Simulation summary

Formula & Symmetry & expt. & Theory & Result \\
\hline
KNbO$_{3}$ & No. 38 & spontaneous polarisation 37 μC/cm² & r²SCAN & spontaneous polarization 47.3 μC/cm²; switching energy barrier ΔE (upper limit) 9.2 meV/atom; potential-well depth of the polar phase (upper limit) 9.2 meV/atom; upper limit of the intrinsic coercive field 3.7 MV/cm; nonpolar reference energy per atom above the polar state 9.2 meV/atom \\
SrCuGaN$_{2}$ & No. 156 & - & r²SCAN & average volume per atom 13.3 A^3/atom \\
In$_{3}$Te$_{4}$ & No. 166 & - & r2SCAN, for the best-conducting or the mean polarisation & interband onset energy (interband ε₂ = 1, best-conducting or average polarisation) 0.52 eV \\
BaCu$_{2}$BP & No. 107 & - & SevenNet-l3i5 (machine-learned potential) & bulk modulus B 64 GPa \\